DFT results

| crystal | symmetry | system | method | CBM depth below vacuum [eV] |
|---|---|---|---|---|
| (010) Fe₁₁O₁₂ surface | P1̄ | top layer 0.5 Fe (out of Fe₄O₃), then Fe₃O₄, Fe₄O₃ and O, from the bulk band edges | r2SCAN+U | 2.86 |
| BaWS4 | P21/c | (011) surface, ending in S over S, Ba, W and S, from the bulk band edges | r2SCAN+rVV10 | 4.27 |